DFT results

## Mg4PdAg in P4/mmm, tetragonal
DFT-r2SCAN results
maximum ρλ over the transport axes: 17.2 ×10⁻¹⁶ Ω m²

## Ba2Pt6CuSi in R-3m, rhombohedral
DFT-r2SCAN results
maximum ρλ over the transport axes: 108 ×10⁻¹⁶ Ω m²

## ScAl2Ge in P4/mmm, tetragonal
DFT-r2SCAN results
maximum ρλ over the transport axes: 12.3 ×10⁻¹⁶ Ω m²

## Mg2Pd8Sb in C2/m, monoclinic
DFT-r2SCAN results
maximum ρλ over the transport axes: 19.2 ×10⁻¹⁶ Ω m²

## YbThGe2O7 in C2, monoclinic
DFT-r2SCAN results
maximum ρλ over the transport axes: 278 ×10⁻¹⁶ Ω m²

## La8Ru3Ir in Cm, monoclinic
DFT-r2SCAN results
maximum ρλ over the transport axes: 57.4 ×10⁻¹⁶ Ω m²

## Ba5Au4Zn in P4/mmm, tetragonal
DFT-r2SCAN results
maximum ρλ over the transport axes: 18.6 ×10⁻¹⁶ Ω m²

## Rh2VSn in I4/mmm, tetragonal
DFT-r2SCAN results
maximum ρλ over the transport axes: 73.8 ×10⁻¹⁶ Ω m²

## La3Al in Pmmn, orthorhombic
DFT-r2SCAN results
maximum ρλ over the transport axes: 21.8 ×10⁻¹⁶ Ω m²

## V2Ni9Rh in P4/mmm
DFT-r2SCAN results
maximum ρλ over the transport axes: 57.0 ×10⁻¹⁶ Ω m²

## GdPdIn in P-62m
DFT-r2SCAN results
maximum ρλ over the transport axes: 25.6 ×10⁻¹⁶ Ω m²
spin polarization of the current: -4 %

## TiV4W5 in P4/mmm, tetragonal
DFT-r2SCAN results
maximum ρλ over the transport axes: 10.9 ×10⁻¹⁶ Ω m²

## La2RhPd3P4 in P-4m2, tetragonal
DFT-r2SCAN results
maximum ρλ over the transport axes: 51.8 ×10⁻¹⁶ Ω m²

## Ca3Cu4Sb4 in P-3m1, trigonal
DFT-r2SCAN results
maximum ρλ over the transport axes: 225 ×10⁻¹⁶ Ω m²

## Sr3Sc2ZrAs6 in C2/m, monoclinic
r2SCAN+rVV10 results
maximum ρλ over the transport axes: 39.7 ×10⁻¹⁶ Ω m²

## Fe2Pt in C2/m, monoclinic
DFT-r2SCAN results
maximum ρλ over the transport axes: 12.6 ×10⁻¹⁶ Ω m²
spin polarization of the current: 68 %

## SrPt3Zn2 in P6/mmm, hexagonal
DFT-r2SCAN results
maximum ρλ over the transport axes: 22.0 ×10⁻¹⁶ Ω m²

## SrMnCuAs2 in I-4m2, tetragonal
DFT-r2SCAN results
maximum ρλ over the transport axes: 35.8 ×10⁻¹⁶ Ω m²
spin polarization of the current: 100 %

## LaRuCu in Imma, orthorhombic
DFT-r2SCAN results
maximum ρλ over the transport axes: 21.2 ×10⁻¹⁶ Ω m²

## CaRh5Sb2 in Immm, orthorhombic
DFT-r2SCAN results
maximum ρλ over the transport axes: 16.5 ×10⁻¹⁶ Ω m²

## CrFe2Ir in I4/mmm, tetragonal
DFT-r2SCAN results
maximum ρλ over the transport axes: 9.51 ×10⁻¹⁶ Ω m²
spin polarization of the current: -29 %

## LaCoRhAs2 in P4/nmm, tetragonal
DFT-r2SCAN results
maximum ρλ over the transport axes: 30.8 ×10⁻¹⁶ Ω m²
spin polarization of the current: 26 %

## CaAlC in R-3m, rhombohedral
r2SCAN+rVV10 results
maximum ρλ over the transport axes: 158 ×10⁻¹⁶ Ω m²

## Mg2InSn2 in Cmmm, orthorhombic
DFT-r2SCAN results
maximum ρλ over the transport axes: 11.8 ×10⁻¹⁶ Ω m²